Simulation summary

I<sub>2</sub>O<sub>5</sub> (No. 14)
functional: GGA-PBEsol
unit cell volume: 422.7 Å³
number of formula units Z: 4
volume per atom: 15.10 Å³

Rb2HgSnTe4 (I-42m)
functional: r2SCAN+rVV10
unit cell volume (Z = 2): 573.1 Å³
volume per atom: 35.82 Å³

wolframite-type ScTaO<sub>4</sub>
functional: MACE-MPA-0 (machine-learned potential)
volume of the unit cell: 143.7 Å³
number of formula units Z: 2

NaCdBi (No. 216)
functional: MACE-MPA-0 (machine-learned potential)
unit cell volume (Z = 4): 371.9 Å³

Co<sub>2</sub>Ge<sub>3</sub>O<sub>8</sub> (No. 12)
functional: GGA-PBEsol
unit cell volume: 269.1 Å³
number of formula units Z: 2
volume per atom: 10.35 Å³

Cu<sub>4</sub>ZnPb (No. 2)
functional: PET-OMat-S (machine-learned potential)
conventional cell volume (6 atoms): 90.95 Å³

ZrTi4C5 (I4/m)
functional: GGA-PBE
cell volume: 215.8 Å³
number of formula units Z: 2

Ag2MoO4 (Fd-3m)
functional: r2SCAN+rVV10
cell volume V (Z = 8): 789.6 Å³

KNaMg<sub>2</sub>Si<sub>4</sub>O<sub>10</sub>F<sub>2</sub> (No. 12)
functional: r²SCAN
cell volume: 481.6 Å³
number of formula units Z: 2

CsCl-type NiAl
functional: GGA-PBE
volume of the unit cell (2 atoms): 24.23 Å³

TlCuZrS<sub>3</sub> (No. 63)
functional: r²SCAN
volume of the unit cell (24 atoms): 520.3 Å³

TaNbCrFe (No. 99)
functional: r²SCAN
conventional cell volume (4 atoms): 58.22 Å³
volume per atom: 14.55 Å³